Mn3(AsO4)(OH)4 (Pnma) by r2SCAN+U → density of states effective mass for electrons 17 m0, 300 K effective density of conduction-band states N_C 1.8e+21 cm⁻³, energy distance to the next-lowest conduction band with the same spin orientation 0.00 eV, effective hole mass 30 m0, m*_DOS,h 14 m0, hole effective density of states (Nv) at 300 K 1.3e+21 cm⁻³
Ti6Fe5Ir (Immm, #71) by r2SCAN meta-GGA → C11 195 GPa, C12 37.6 GPa, C13 32.3 GPa, C22 219 GPa, C23 35.6 GPa, C33 193 GPa
Fe2Mn0.5V0.5Al (I4mm, #107), randomly substituted solid solution by r2SCAN meta-GGA → mean absolute spin magnetic moment within Fe atomic spheres 2.24 μB, mean absolute spin magnetic moment within Mn atomic spheres 2.92 μB, mean absolute spin magnetic moment within V atomic spheres 0.08 μB
NiGaTe2 (I-42d, #122) by r2SCAN+rVV10 → Ni-site V_zz -1.28 ×10²¹ V/m², asymmetry parameter of the electric field gradient at Ni 0.00, Ni quadrupolar coupling magnitude 5.03 MHz, highest-frequency Ni NQR line 2.51 MHz, Ga-site V_zz 0.21 ×10²¹ V/m², asymmetry parameter of the electric field gradient at Ga 0.00